When Ba6Nb2O11 (space group P1, triclinic) is calculated with r²SCAN (remark: signs depend on the cell's orientation), the piezoelectric charge constant (d21) is -0.8 pC/N, the piezoelectric charge constant (d22) is 2.0 pC/N, the piezoelectric charge constant (d23) is -0.6 pC/N, the piezoelectric charge constant (d24) is -1.6 pC/N, the piezoelectric charge constant (d25) is 0.3 pC/N and the piezoelectric charge constant (d26) is 0.8 pC/N.
We ran r²SCAN on Ca2Nb2O7 (space group P21) (remark: signs depend on the cell's orientation) and found that its piezoelectric charge constant (d34) is -9.4 pC/N and its piezoelectric charge constant (d36) is -0.9 pC/N.
We ran r2SCAN+rVV10 and r2SCAN on wurtz-kesterite Ag2CdSnS4 (remark: signs depend on the cell's orientation) and found that its piezoelectric charge constant (d31) is 0.5 pC/N, its piezoelectric charge constant (d32) is -1.2 pC/N, its piezoelectric charge constant (d33) is 0.4 pC/N and its piezoelectric charge constant (d35) is -18.5 pC/N.
We ran r2SCAN+rVV10 and r2SCAN on AgIn3Se5 (space group P1, triclinic) (remark: signs depend on the cell's orientation) and found that its piezoelectric charge constant (d21) is 1.2 pC/N, its piezoelectric charge constant (d22) is -0.2 pC/N, its piezoelectric charge constant (d23) is 0.4 pC/N, its piezoelectric charge constant (d24) is 3.3 pC/N, its piezoelectric charge constant (d25) is -8.3 pC/N and its piezoelectric charge constant (d26) is 4.4 pC/N.
We ran r²SCAN on Ba8In8O19 (space group Cm, monoclinic) (remark: signs depend on the cell's orientation) and found that its piezoelectric charge constant (d11) is 1.1 pC/N, its piezoelectric charge constant (d12) is -4.0 pC/N, its piezoelectric charge constant (d13) is 1.4 pC/N, its piezoelectric charge constant (d15) is 1.8 pC/N, its piezoelectric charge constant (d24) is -6.2 pC/N and its piezoelectric charge constant (d26) is -4.8 pC/N.
When Sr4SnS5 (space group I4, tetragonal) is calculated with r2SCAN+rVV10 and r2SCAN (remark: signs depend on the cell's orientation), the piezoelectric charge constant (d14) is 5.9 pC/N, the piezoelectric charge constant (d15) is -4.9 pC/N, the piezoelectric charge constant (d31) is -0.1 pC/N and the piezoelectric charge constant (d33) is -1.5 pC/N.
We ran r2SCAN+rVV10 and r2SCAN on Sr2MgSb2 (space group Cmc21, orthorhombic) (remark: signs depend on the cell's orientation) and found that its piezoelectric charge constant (d15) is -0.5 pC/N, its piezoelectric charge constant (d24) is -11.7 pC/N, its piezoelectric charge constant (d31) is -2.2 pC/N, its piezoelectric charge constant (d32) is -15.7 pC/N and its piezoelectric charge constant (d33) is 26.1 pC/N.
We ran r2SCAN+rVV10 and r2SCAN on Tl2HgGeTe4 (space group I-42m, tetragonal) (remark: signs depend on the cell's orientation) and found that its piezoelectric charge constant (d14) is 30.6 pC/N and its piezoelectric charge constant (d36) is 28.5 pC/N.
We ran r²SCAN on Cu2GeO3 (space group Cc, monoclinic) (remark: signs depend on the cell's orientation) and found that its piezoelectric charge constant (d11) is 12.2 pC/N, its piezoelectric charge constant (d12) is -3.3 pC/N, its piezoelectric charge constant (d13) is -1.6 pC/N, its piezoelectric charge constant (d15) is -8.3 pC/N, its piezoelectric charge constant (d24) is -18.2 pC/N and its piezoelectric charge constant (d26) is -10.1 pC/N.
We ran r2SCAN+rVV10 and r2SCAN on NaSnP (space group P63mc, hexagonal) (remark: signs depend on the cell's orientation) and found that its piezoelectric charge constant (d15) is -16.9 pC/N, its piezoelectric charge constant (d31) is -2.1 pC/N and its piezoelectric charge constant (d33) is -1.6 pC/N.
When TeSe2 (space group C2, monoclinic) is calculated with r2SCAN+rVV10 and r2SCAN (remark: signs depend on the cell's orientation), the piezoelectric charge constant (d34) is -0.6 pC/N and the piezoelectric charge constant (d36) is 17.1 pC/N.
When BaAg2SiSe3S (space group P1, triclinic) is calculated with r2SCAN+rVV10 and r2SCAN (remark: signs depend on the cell's orientation), the piezoelectric charge constant (d11) is 3.8 pC/N, the piezoelectric charge constant (d12) is -2.9 pC/N, the piezoelectric charge constant (d13) is 0.5 pC/N, the piezoelectric charge constant (d14) is 3.2 pC/N, the piezoelectric charge constant (d15) is -0.7 pC/N and the piezoelectric charge constant (d16) is -3.8 pC/N.
We ran r²SCAN on TaMnRuSn (space group F-43m, cubic) (remark: signs depend on the cell's orientation) and found that its piezoelectric charge constant (d14) is -3.9 pC/N.
When Sr2LaF7 (space group P3m1) is calculated with r²SCAN (remark: signs depend on the cell's orientation), the piezoelectric charge constant (d15) is 5.6 pC/N, the piezoelectric charge constant (d22) is -12.0 pC/N, the piezoelectric charge constant (d31) is 1.1 pC/N and the piezoelectric charge constant (d33) is -6.1 pC/N.